Computed values

Mg2HfO4 in P4122 by r²SCAN+rVV10 → mass density 5.96 g/cm3, formation energy with respect to competing phases 61 meV per atom, cohesive energy Ec 6.43 eV per atom
Nb2WSe2S4 in Cm by r²SCAN+rVV10 (remark: metallic, and in good metals electrons carry most of the heat) → B/G ratio 1.71, longitudinal wave velocity 3.93 km s⁻¹, transverse sound velocity 2.25 km s⁻¹, average sound velocity 2.50 km s⁻¹, Debye characteristic temperature 274 K, minimum lattice thermal conductivity 0.64 W/(m K)
MgAg2Ga in Fm-3m, (100) surface, ending in half a plane of Ag over MgGa by r²SCAN → vertical relaxation of surface silver (negative towards the centre of the slab) -0.32 angstrom
Tl3AtF2 in P21/m by r²SCAN+rVV10 → 2p orbital population per F atom (occupied states) 5.6, occupied F 2p band centre relative to the VBM -3.84 eV